Computed values

NiCoGe (I4mm) by HSE06 hybrid DFT (remark: doubtful: it relaxed to a cell whose proportions differ from the given one's by over 8%) => unit-cell volume 74.70 Å³, number of atoms in the cell 6
cubic CsPbBr3 (Pm-3m) by PET-MAD-S 1.6 (machine-learned potential) => unit-cell volume 209.3 Å³, number of atoms in the cell 5
Ga2AsSb (Pmm2) by DFT-LDA => unit-cell volume 299.4 Å³, number of atoms in the cell 12
MgZrO3 (R-3) by DFT (PBEsol) => unit-cell volume (hexagonal axes, 30 atoms) 346.1 Å³
AgCd2AlS4 (C2) by DFT (PBEsol) => unit-cell volume 362.8 Å³, number of atoms in the cell 16
InSc2BN4 (P3m1) by PET-OMat-S (machine-learned potential) => unit-cell volume (8 atoms) 104.5 Å³
TaPtPd4 (P2/m) by r2SCAN meta-GGA => unit-cell volume (Z = 1) 91.54 Å³
La2AlGe (Amm2) by DFT (PBEsol) => unit-cell volume 214.5 Å³, number of atoms in the cell 8, volume per atom 26.82 Å³
Zr3Co2Au (P4/mmm) by MACE-MPA-0 (machine-learned potential) => unit-cell volume 105.5 Å³, number of atoms in the cell 6
SrSnS3 (R-3) by r2SCAN+rVV10 => unit-cell volume (hexagonal axes, Z = 6) 769.8 Å³
HfSi (P63/mmc) by DFT-LDA => unit-cell volume 76.46 Å³, number of atoms in the cell 4
VAu (P21/m) by PET-OMat-S (machine-learned potential) => unit-cell volume (4 atoms) 63.23 Å³
Ce2Ni2Al (P4/mbm) by r2SCAN meta-GGA => unit-cell volume (Z = 2) 191.5 Å³, volume per atom 19.15 Å³
NaBaHgBi (F-43m) by HSE06 hybrid DFT => unit-cell volume (16 atoms) 542.0 Å³, volume per atom 33.88 Å³
Eu12Co6In (Im-3) by PBE+U => unit-cell volume (38 atoms) 1164 Å³
Zr4IrCu (Cmmm) by rMS-RPBEl => unit-cell volume (12 atoms) 231.6 Å³
B2NAs (P-6m2) by r2SCAN+rVV10 => unit-cell volume (Z = 1) 54.09 Å³, volume per atom 13.52 Å³
PdGaGeIr2SiTe3 (P21/c) by rev-vdW-DF2 => unit-cell volume (Z = 4) 732.6 Å³
Zn(NO3)2 (R3) by r2SCAN+rVV10 => unit-cell volume (hexagonal axes, Z = 3) 284.6 Å³
C4H8N2O3 (P21) by rVV10 => unit-cell volume 271.7 Å³, number of atoms in the cell 34
LiSn3SbTe5 (R3m) by r2SCAN+rVV10 => unit-cell volume (hexagonal axes, Z = 3) 916.8 Å³, volume per atom 30.56 Å³
Ru5Cu2Al7 (P4/mmm) by r2SCAN meta-GGA => unit-cell volume (Z = 1) 184.5 Å³
CsRu2As2 (I4/mmm) by r2SCAN meta-GGA => unit-cell volume 243.6 Å³, number of atoms in the cell 10
TiCuZn (P4mm) by HISS => unit-cell volume (Z = 2) 85.43 Å³